DFT results

r2SCAN meta-GGA run on Ag18RhN6Se5O18 in P1, #1 finished: mass density = 6.59 g cm⁻³, E_compound − E_competing phases = 363 meV per atom, cohesive energy of the solid = 3.18 eV atom⁻¹
r2SCAN meta-GGA run on Au2In2Bi in Cmc21, #36 finished: DOS at the Fermi level (SOC included) = 0.38 per eV per atom
r2SCAN meta-GGA run on La2Pd2In3 in C2/m finished: compression modulus = 76 GPa
r2SCAN meta-GGA run on clinopyroxene ZnSiO3 in C2/c finished: average Zn vibrational frequency ωav = 179 cm^-1, average Si vibrational frequency ωav = 590 cm^-1, average O vibrational frequency ωav = 512 cm^-1
r2SCAN meta-GGA run on Rb2Na2IrO4 in P21/c finished: E_form = -1.41 eV atom⁻¹
r2SCAN+rVV10 run on Ag3AsS3(11-20) covered by fcc Co(111) (remark: this method failed a lab check: work of separation) finished: work of interfacial separation = 1.88 J/m^2
r2SCAN meta-GGA run on LaRhIrO6 in P-31c finished: Pugh ratio (K/G) = 3.29, longitudinal wave speed cL = 5.37 km s⁻¹, shear sound velocity = 2.50 km s⁻¹, average acoustic velocity = 2.81 km s⁻¹, θD = 352 K, κ_min = 1.0 W/m-K
r2SCAN meta-GGA run on L21 Co2MnSi finished: cobalt 3d density of states at the Fermi energy per eV per cobalt atom = 0.25, manganese 3d density of states at the Fermi energy per eV per manganese atom = 0.33, silicon 3p density of states at the Fermi energy per eV per silicon atom = 0.16
HSE06+D3 run on ordered Ga0.5Al0.5Se in P-6m2, #187, lattice fixed to that of GaAlTe2 finished: calculated band gap = 0.90 eV
r2SCAN meta-GGA run on α-quartz SiO2 in P3221, Zr on Si's site next to interstitial F (remark: Zr_Si–F_i(+1) can rearrange into a lower defect; Zr_Si–F_i can rearrange into a lower defect; the host may rearrange around Zr_Si–F_i(+1)) finished: (+1/0) thermodynamic transition level above the valence band edge = -0.17 eV
r2SCAN with HSE06 band edges run on Ca2MgO3 in P-3m1, #164, Co atom occupying a Mg lattice site (Co(Mg)) finished: unpaired-spin count for q = +2 = 1, unpaired-spin count for q = 0 = 3, unpaired-spin count for q = -1 = 2
r2SCAN meta-GGA run on ZnBe2Te3 in Cc finished: main component Vzz of the EFG tensor at Zn = 0.43 ×10²¹ V/m², electric field gradient asymmetry η at the zinc nucleus = 0.56, magnitude of e²qQ/h at the Zn site = 1.25 MHz, max. NQR freq. (Zn) = 0.357 MHz